Simulation summary

[r2SCAN+rVV10] monoclinic Bi₂MnSe₄ (space group C2/m): conventional cell volume = 739.2 Å³, number of formula units Z = 4
[SevenNet-0 (machine-learned potential)] orthorhombic MoGe₂ (space group Pnma): conventional cell volume = 193.6 Å³, number of formula units Z = 4
[optB88-vdW] monoclinic PtS₂O₈ (space group C2/m): conventional cell volume (22 atoms) = 289.0 Å³
[DFT (PBEsol)] tetragonal Sr₂PbZrO₆ (space group P4/mmm): conventional cell volume = 145.8 Å³, number of formula units Z = 1
[PET-OMat-S (machine-learned potential)] tetragonal LaTiO₂S (space group P4/mmm): conventional cell volume (Z = 1) = 76.88 Å³, volume per atom = 15.38 Å³
[r2SCAN+U] monoclinic Mn₂V₃O₈ (space group C2/m): conventional cell volume = 285.5 Å³, number of formula units Z = 2
[rVV10] trigonal Sr₂TeBr₂ (space group P3̄m1): conventional cell volume = 178.1 Å³, number of formula units Z = 1, volume per atom = 35.62 Å³
[r2SCAN+rVV10] triclinic Cs₄Te₃Se₂S (space group P1): conventional cell volume = 393.7 Å³, number of atoms in the cell = 10
[r2SCAN meta-GGA] NiAs-type TiSb (space group P6₃/mmc): conventional cell volume (Z = 2) = 88.12 Å³
[r2SCAN meta-GGA] monoclinic Y₂Mo₂C₃ (space group C2/m): conventional cell volume (Z = 2) = 207.8 Å³
[DFT (PBE)] monoclinic VCr₇Co₄As₁₂ (space group Pm): conventional cell volume = 354.0 Å³, number of atoms in the cell = 24
[r2SCAN meta-GGA] tetragonal Y₁₉Hf₂N₂₃ (space group P4/mmm): conventional cell volume (44 atoms) = 643.3 Å³
[r2SCAN meta-GGA] tetragonal NbSiAs (space group P4/nmm): conventional cell volume = 97.25 Å³, number of atoms in the cell = 6
[DFT (PBE)] cubic V₆Pd₇Ga₁₆ (space group Fm3̄m): conventional cell volume = 1848 Å³, number of atoms in the cell = 116
[PET-MAD-S 1.6 (machine-learned potential)] Ag8In3Sb (space group R3m): conventional cell volume (hexagonal axes) = 730.4 Å³, number of atoms in the cell = 36, volume per atom = 20.29 Å³
[BLYP] tetragonal BaLiPt (space group P4/nmm): conventional cell volume = 156.3 Å³, number of atoms in the cell = 6, volume per atom = 26.05 Å³
[r2SCAN meta-GGA] cubic Mg₂AgAl (space group Fm3̄m): conventional cell volume (Z = 4) = 297.8 Å³
[r2SCAN meta-GGA] tetragonal CdZnSb₄ (space group P4₁): conventional cell volume = 803.8 Å³, number of formula units Z = 4
[r2SCAN meta-GGA] Hf3Ta2Ge3 (space group P63/mcm): conventional cell volume (16 atoms) = 288.0 Å³
[r2SCAN meta-GGA] tetragonal Y₅ScIn₂N₂ (space group I4/mmm): conventional cell volume (20 atoms) = 430.3 Å³, volume per atom = 21.51 Å³
[r2SCAN+rVV10] rhombohedral Yb₂PI (space group R3̄m): conventional cell volume (hexagonal axes, 12 atoms) = 322.6 Å³
[r2SCAN meta-GGA] tetragonal ScCo₄Zn₈ (space group I4/mmm): conventional cell volume (26 atoms) = 353.6 Å³
[DFT (PBEsol)] orthorhombic Al (space group Cmcm): conventional cell volume (4 atoms) = 69.33 Å³, volume per atom = 17.33 Å³
[r2SCAN meta-GGA] TaFeSb (space group P63mc): conventional cell volume (6 atoms) = 109.4 Å³, volume per atom = 18.24 Å³